We ran DFT-LDA on Zr3TiN2 (space group Pm) and found that its volume of the conventional unit cell is 87.42 Å³, its number of atoms in the cell is 6 and its volume per atom is 14.57 Å³. We ran r²SCAN+rVV10 on Bi1 O6 Sr2 Ta1 (space group Pmm2, #25) and found that its volume of the conventional unit cell is 165.5 Å³, its number of formula units Z is 1 and its volume per atom is 16.55 Å³.